| crystal | space group | functional | result |
|---|---|---|---|
| Cu2GeS3 | Imm2 | PET-OMat-S (machine-learned potential) | cell volume V (12 atoms) 225.7 Å³ |
| C17H10F5FeNO | P21 | r²SCAN+rVV10 | cell volume V 679.7 Å³; number of formula units Z 2 |
| Cd1 Hg2 Mg1 Se1 Te3 | Cm | PBEsol | cell volume V (16 atoms) 521.2 Å³ |
| Ag1 As1 O3 | R-3 | r²SCANh | cell volume V (hexagonal axes, 30 atoms) 354.3 Å³ |
| Na3P (trisodium phosphide) | Pmmn | LAK | cell volume V 163.0 Å³; number of atoms in the cell 8 |
| LiSn2I5 | C2 | HSE06 | cell volume V 655.8 Å³; number of atoms in the cell 16; volume per atom 40.99 Å³ |
| Al2 As1 In1 P2 | Imm2 | r2SCAN | cell volume V 275.0 Å³; number of formula units Z 2 |
| potassium lithium tantalum telluride (KLi2TaTe4) | I-42m | HSE06+D3 | cell volume V 494.9 Å³; number of atoms in the cell 16; volume per atom 30.93 Å³ |
| Si2GeSn | Fmm2 | r2SCAN | cell volume V 406.3 Å³; number of formula units Z 4; volume per atom 25.39 Å³ |
| NaAlSi | P4/nmm | PBEsol | cell volume V 123.1 Å³; number of formula units Z 2; volume per atom 20.51 Å³ |
| calcium aluminum tin hydride (CaAlSnH) | P3m1 | r²SCAN+rVV10 | cell volume V 81.52 Å³; number of formula units Z 1 |
| niobium gallium carbide (NbGaC2) | P-3m1 | PBEsol | cell volume V 102.7 Å³; number of formula units Z 2 |
| C1 N4 Ta3 Zr2 | P3m1 | PBEsol | cell volume V 112.9 Å³; number of atoms in the cell 10 |
| yttrium rhodium germanide (Y4Rh7Ge6) | Im-3m | r2SCAN | cell volume V 583.8 Å³; number of atoms in the cell 34; volume per atom 17.17 Å³ |
| mercury zinc telluride (HgZnTe2) | P3m1 | MACE-MPA-0+D3(BJ) (machine-learned potential) | cell volume V 127.2 Å³; number of formula units Z 1 |
| Lu2CoGa3 intermetallic | P-3m1 | r2SCAN | cell volume V 431.5 Å³; number of atoms in the cell 24; volume per atom 17.98 Å³ |